* Rb3LiPa2S6 (space group #12): r²SCAN+rVV10 formation energy -1.8 eV/atom
* NaLa2CoO6 (space group #14): r²SCAN+U formation energy -2.5 eV/atom
* Ca2LiGe3Al4 (space group P-4m2): mBEEF formation energy -0.3 eV/atom
* PtRuCl6 (space group #43): r²SCAN+U formation energy -0.7 eV/atom